Calculated properties

* FePtNi6 (space group Pmm2): SCAN (remark: another spin order may be lower) magnetic moment 7.70 μB per formula unit
* Ag2Cr2SiS6 (space group C2/m): DFT-r2SCAN magnetic moment 0.00 μB/formula unit